Computed values

Within r2SCAN+rVV10, AgFe2GaTe4 (space group I-42m) is found to have a unit-cell volume (16 atoms) of 460.3 Å³ and a volume per atom of 28.77 Å³.
Within PET-OMat-S (machine-learned potential), ordered MgSe<sub>0.25</sub>Te<sub>0.75</sub> (space group Pmn2<sub>1</sub>, No. 31) is found to have a unit-cell volume of 519.5 Å³ and a number of atoms in the cell of 16.